Calculations on BaLaIn2 in P4/mmm, no. 123 with DFT-r2SCAN yield a real dielectric function ε1(633 nm) of -8.7 and an imaginary part of the dielectric function at 633 nm of 21.

With DFT-PBEsol, we obtain for Rh2PtCu2Al3 in Cmm2 a lowest Γ-point phonon frequency excluding acoustic modes (imaginary reported as negative) of 66.86 1/cm, an electron-phonon interaction constant lambda of 0.386 and a mean free path of electrons at 300 K of 7.394 nm.